Simulation summary

MoTcBr7 in C2/m by r²SCAN+rVV10 → unit cell volume (Z = 4) 983.9 Å³
VN in P63/mmc by PET-MAD-S 1.6 (machine-learned potential) → unit cell volume (8 atoms) 68.86 Å³, volume per atom 8.607 Å³
La3Ni2Sn7 in Cmmm by PBEsol → unit cell volume 574.8 Å³, number of formula units Z 2
Mg2Cu in Fddd by PBE → unit cell volume 874.6 Å³, number of atoms in the cell 48, volume per atom 18.22 Å³